{"compound": "SrRh₂Cu₄", "space_group": "I4/mmm", "method": "r²SCAN", "V_zz at the Sr nucleus [×10²¹ V/m²]": 0.51, "η_Q(Sr)": 0.00, "unsigned quadrupole coupling constant (QCC) of Sr [MHz]": 3.74, "highest Sr NQR frequency [MHz]": 0.623, "V_zz at the Rh nucleus [×10²¹ V/m²]": 4.71, "η_Q(Rh)": 0.00}
{"compound": "Co₃Ni₂Ir₂", "space_group": "C2/m", "method": "r²SCAN", "V_zz at the Ni nucleus [×10²¹ V/m²]": -1.26, "η_Q(Ni)": 0.26, "unsigned quadrupole coupling constant (QCC) of Ni [MHz]": 4.92, "highest Ni NQR frequency [MHz]": 2.49}
{"compound": "BiTeCl (bismuth telluride chloride)", "space_group": "P6₃mc", "method": "r2SCAN+rVV10", "V_zz at the Bi nucleus [×10²¹ V/m²]": -0.36, "η_Q(Bi)": 0.00, "unsigned quadrupole coupling constant (QCC) of Bi [MHz]": 3.67, "highest Bi NQR frequency [MHz]": 0.611, "V_zz at the Te nucleus [×10²¹ V/m²]": -6.22, "η_Q(Te)": 0.00}
{"compound": "Nb₃V₄W₂", "space_group": "P3̄m1", "method": "r²SCAN", "V_zz at the W nucleus [×10²¹ V/m²]": 3.24, "η_Q(W)": 0.10}